Calculated properties

[DFT-LDA] Li3Sn in Fm-3m: unit cell volume = 263.7 Å³, number of atoms in the cell = 16
[r²SCAN] LaPtH6 in R-3m: unit cell volume (hexagonal axes, Z = 3) = 238.6 Å³
[PBE+D3(BJ)] CdZnO2 in P3m1: unit cell volume = 57.09 Å³, number of formula units Z = 1, volume per atom = 14.27 Å³
[r²SCAN] CoPdP in P4/nmm: unit cell volume = 75.00 Å³, number of atoms in the cell = 6
[r²SCAN] Ag5AuTe3 in C2/c: unit cell volume (36 atoms) = 873.7 Å³
[GGA-PBE] GaIn2PAs2 in I-4m2: unit cell volume (12 atoms) = 318.7 Å³, volume per atom = 26.56 Å³
[r2SCAN+rVV10] Cu2ZrBr6 in P-3: unit cell volume = 240.8 Å³, number of formula units Z = 1
[GGA-PBEsol] infinite-layer CaFeO2 in P4/mmm: unit cell volume = 45.08 Å³, number of atoms in the cell = 4, volume per atom = 11.27 Å³
[r²SCAN] K3HfZr2Te6 in Cm: unit cell volume = 756.4 Å³, number of formula units Z = 2, volume per atom = 31.52 Å³
[DFT-LDA] HfTaS3Se in P3m1: unit cell volume = 119.1 Å³, number of formula units Z = 1
[PBE+D3(BJ)] 2H-SnS2: unit cell volume (3 atoms) = 67.54 Å³, volume per atom = 22.51 Å³
[PET-MAD-S 1.6 (machine-learned potential)] KAlSi in P-6m2: unit cell volume (3 atoms) = 83.79 Å³
[GGA-PBEsol] Cd2Hg2ZnTe5 in Cm: unit cell volume = 658.4 Å³, number of formula units Z = 2
[r²SCAN] FeInO3 in R32: unit cell volume (hexagonal axes, 30 atoms) = 341.9 Å³
[RPBE] tetragonal spinel LiZnNbO4 in P4322: unit cell volume (Z = 4) = 329.6 Å³
[GGA-PBEsol] NaSrInF6 in P312: unit cell volume = 143.3 Å³, number of atoms in the cell = 9
[GGA-PBEsol] PdTl2F6 in Fm-3m: unit cell volume (Z = 4) = 620.7 Å³, volume per atom = 17.24 Å³
[vdW-DF2] PdNiSn in P4/nmm: unit cell volume (6 atoms) = 108.8 Å³
[r²SCAN] Cd4S2SeTe in Amm2: unit cell volume (16 atoms) = 456.6 Å³
[r²SCAN] Fe7Co4Ga in P4/mmm: unit cell volume = 140.0 Å³, number of formula units Z = 1, volume per atom = 11.67 Å³
[r²SCAN] LaPtGe2 in Immm: unit cell volume (Z = 8) = 668.5 Å³
[r²SCAN] Pb4Sn2S3Se3 in Cm: unit cell volume (24 atoms) = 667.3 Å³
[MACE-MPA-0 (machine-learned potential)] Sc3CuAl3Si2 in P-62m: unit cell volume = 150.3 Å³, number of atoms in the cell = 9
[DFT-LDA] GeSn4 in R-3m: unit cell volume (hexagonal axes) = 958.2 Å³, number of formula units Z = 6, volume per atom = 31.94 Å³
[r2SCAN+rVV10] SrLa2Se3 in P-3m1: unit cell volume = 172.7 Å³, number of atoms in the cell = 6, volume per atom = 28.79 Å³
[r²SCAN] ZrCuSiAs-type LaMnAsO: unit cell volume (Z = 2) = 153.9 Å³
[GGA-PBEsol] Ba6PtS5 in C2/m: unit cell volume = 758.2 Å³, number of formula units Z = 2
[GGA-PBE] Al2SbAs in P-4m2: unit cell volume (4 atoms) = 107.1 Å³
[r2SCAN+U] Fe2OF4 in I222: unit cell volume = 246.7 Å³, number of formula units Z = 2
[HSE06+D3] Li2PbSiTe4 in I-42m: unit cell volume = 431.5 Å³, number of formula units Z = 2
[PET-MAD-S 1.6+D3(BJ) (machine-learned potential)] ScIn3GaN5 in R3m: unit cell volume (hexagonal axes) = 432.1 Å³, number of atoms in the cell = 30
[PET-MAD-S 1.6 (machine-learned potential)] Ge7Si in P3m1: unit cell volume = 180.4 Å³, number of formula units Z = 1